[rev-vdW-DF2] ordered Ga₀.₅Al₀.₅P (P3m1, no. 156): unit cell volume = 82.46 Å³, number of atoms in the cell = 4, volume per atom = 20.61 Å³
[r²SCAN] Ti₂MoCr (Pmma, no. 51): unit cell volume (24 atoms) = 372.0 Å³, volume per atom = 15.50 Å³
[GGA-PBEsol] Co₆CuRuAl₄ (I4mm, no. 107): unit cell volume = 278.2 Å³, number of atoms in the cell = 24, volume per atom = 11.59 Å³
[rVV10] SnZr₂Se₃S₃ (P1, no. 1): unit cell volume = 227.3 Å³, number of atoms in the cell = 9, volume per atom = 25.26 Å³
[MACE-MPA-0 (machine-learned potential)] BAl₃P₃Sb (P3m1, no. 156): unit cell volume (Z = 1) = 162.5 Å³
[rSCAN] Ta₄Fe₄BiSb₃ (P4̄3m, no. 215): unit cell volume (12 atoms) = 209.9 Å³
[r2SCAN+rVV10] NaTc₂Te₂I (Imm2, no. 44): unit cell volume (Z = 2) = 416.4 Å³
[r²SCAN] MgAg₂Au (Fm3̄m, no. 225): unit cell volume = 279.4 Å³, number of formula units Z = 4